DFT results

compound & space group & case & theory & remark & result \\
\hline
Sn$_2$Si$_3$C$_3$ & Pm & - & r²SCAN & without LO-TO splitting & highest Γ-point phonon frequency 991 1/cm \\
ZnCoP$_2$O$_7$ & P2$_1$/c & at 600 K & r²SCAN+U & - & lattice thermal conductivity κ$_L$ of an individual 100 nm crystallite along the a axis 1.9 W/m-K; lattice thermal conductivity along the b axis within a single 100 nm grain 1.7 W/m-K; lattice thermal conductivity along the c axis within a single 100 nm grain 1.8 W/m-K \\